DFT-HSE06 run on Sr₄Se₃S (P4/mmm), Sᵢ center finished: ε(+1/0) − Ev = 0.06 eV, donor ionization energy (+1/0) = 3.04 eV, ε(0/−2) − Ev = 2.92 eV, Ec − ε(0/−2) = 0.18 eV
DFT-r2SCAN run on LaHfNbIr₂ (I4̄m2) finished: mean ε2 over 800–2500 nm (interband only, no Drude term) = 26
r2SCAN+rVV10 run on SnGe₇Te₈ (R3m) finished: αV/3 at room temperature = 13.7 ppm/K, mean coefficient of linear thermal expansion from 300 to 1000 K = 13.8 ppm/K, full-QHA average linear expansion coefficient α at room temperature = 14.9 ppm/K, average Gruneisen parameter at room temperature = 0.96, isochoric temperature derivative of pressure at room temperature = 1.4 MPa/K, ΔVZP/V_static = 0.22 % of volume
r2SCAN+U+rVV10 run on RbCdTiCl₆ (Cc) finished: E_f = -1.80 eV atom⁻¹